Calculated properties

Calculations on triclinic C11H14N2OS (P-1) with r²SCAN+rVV10 yield a hull distance of 134 meV per atom, an E_coh per atom of 4.75 eV atom⁻¹ and a density ρ of 1.41 g/cc.

Calculations on CsGeBi (Pnma) with HSE06 yield a computed smallest direct band-gap energy Eg,dir of 1.96 eV and a computed E_gap with SO coupling of 1.83 eV.

With r²SCAN+rVV10, we obtain for the triclinic LiBeBO3 (001) surface (P-1) a semilocal electron affinity χ = E_vac − EC of -0.16 eV and an E_vac − E_VBM (semilocal DFT) of 6.82 eV.

Calculations on orthorhombic VW2Ir3 (Pmmm) with r2SCAN yield a 3d orbital population per V atom (occupied states) of 3.8, a normalized first moment of the occupied V 3d projected density of states about EF of -1.95 eV, a 5d orbital population per W atom (occupied states) of 4.9, a normalized first moment of the occupied W 5d projected density of states about EF of -3.26 eV, a 5d orbital population per Ir atom (occupied states) of 7.9 and a normalized first moment of the occupied Ir 5d projected density of states about EF of -3.61 eV.